crystal	space group	method	remark	result
Zr4P (zirconium phosphide)	#221	r2SCAN meta-GGA	-	unit cell volume 118.5 Å³; number of atoms in the cell 5
AgCu2In intermetallic	#187	DFT (PBE)	-	unit cell volume 74.05 Å³; number of atoms in the cell 4
FeV(PO4)2	#11	r2SCAN+U	-	conventional cell volume (Z = 2) 278.2 Å³; volume per atom 11.59 Å³
CoCu2In2 intermetallic	#156	DFT (PBEsol)	-	volume of the conventional unit cell (Z = 1) 79.26 Å³; volume per atom 15.85 Å³
ZrFeCo intermetallic	#74	r2SCAN meta-GGA	-	unit cell volume (12 atoms) 173.4 Å³; volume per atom 14.45 Å³
Cs4HfPbCl12	R-3m	DFT (PBEsol)	-	conventional cell volume (hexagonal axes, Z = 3) 1678 Å³
NaZn2AlS4 (sodium zinc aluminum sulfide)	#121	vdW-DF3-opt2	-	unit cell volume 337.3 Å³; number of formula units Z 2; volume per atom 21.08 Å³
GdSi (gadolinium silicide)	#62	vdW-DF2	-	volume of the unit cell (Z = 4) 191.0 Å³
H2MnFeO4	#26	r2SCAN meta-GGA	-	cell volume V 134.9 Å³; number of formula units Z 2
Sc2AlN3 (scandium aluminum nitride)	#12	PET-MAD-S 1.6 (machine-learned potential)	-	cell volume 249.6 Å³; number of formula units Z 4
Pr8BiV4O20(AsO4)3	#121	r2SCAN meta-GGA	-	cell volume V (Z = 2) 1442 Å³; volume per atom 15.02 Å³
YbPd5Al2 intermetallic	#139	r2SCAN meta-GGA	-	unit cell volume (Z = 2) 245.6 Å³
Cu2SeSO8	#38	DFT (PBEsol)	-	conventional cell volume 274.7 Å³; number of atoms in the cell 24
CaPb2Bi2 intermetallic	#164	DFT-LDA	-	unit cell volume 169.5 Å³; number of atoms in the cell 5
Na3CaLuSe4 (sodium calcium lutetium selenide)	#215	DFT (PBE)	-	unit cell volume 276.1 Å³; number of atoms in the cell 9; volume per atom 30.68 Å³
Sc3SnC (scandium tin carbide)	#221	r2SCAN meta-GGA	-	unit cell volume (5 atoms) 92.50 Å³
HfTiNbSnB5	P-6m2	r2SCAN meta-GGA	-	volume of the conventional unit cell 203.2 Å³; number of atoms in the cell 18
Zn4HfSn3O12 (zinc hafnium tin oxide)	#2	DFT (PBEsol)	-	unit-cell volume (Z = 1) 221.5 Å³
BaSrAsI	#160	DFT (PBEsol)	-	conventional cell volume (hexagonal axes, Z = 3) 448.8 Å³
MgCu4Sn intermetallic	#216	MACE-MPA-0 (machine-learned potential)	-	cell volume 357.7 Å³; number of formula units Z 4; volume per atom 14.91 Å³
CuSn3 intermetallic	#12	DFT (PBEsol)	-	unit cell volume (8 atoms) 181.5 Å³
BaZr(AsO4)2	P-3	r2SCAN meta-GGA	-	unit cell volume (Z = 1) 188.2 Å³; volume per atom 15.68 Å³
YZrTiNi9 intermetallic	#160	N12	-	cell volume V (hexagonal axes, 36 atoms) 463.5 Å³; volume per atom 12.87 Å³
Fe3Zn intermetallic	#225	r2SCAN meta-GGA	-	volume of the unit cell (16 atoms) 194.4 Å³; volume per atom 12.15 Å³
Sr2CaIn3Bi6	C2/m	PET-OMat-S (machine-learned potential)	-	cell volume 755.7 Å³; number of formula units Z 2; volume per atom 31.49 Å³
V4Mn3Ir intermetallic	#47	r2SCAN meta-GGA	-	volume of the conventional unit cell (Z = 1) 109.4 Å³
CuInS2 (copper indium sulfide)	#160	PET-MAD-S 1.6+D3(BJ) (machine-learned potential)	-	unit-cell volume (hexagonal axes, 12 atoms) 249.3 Å³
Rb2AuBi intermetallic	#63	r2SCAN meta-GGA	-	unit cell volume 636.5 Å³; number of formula units Z 4
VCrO3	R32	PET-OMat-S (machine-learned potential)	not the ground state	unit cell volume (hexagonal axes) 316.3 Å³; number of atoms in the cell 30
ScN (scandium nitride)	#187	MS-B86bl	-	conventional cell volume (2 atoms) 23.96 Å³; volume per atom 11.98 Å³
Sr2GaSnN	P21/m	r2SCAN meta-GGA	-	unit-cell volume 256.9 Å³; number of atoms in the cell 10; volume per atom 25.69 Å³
KPtF6 (potassium platinum fluoride)	#148	DFT (PBEsol)	-	cell volume (hexagonal axes) 353.0 Å³; number of formula units Z 3; volume per atom 14.71 Å³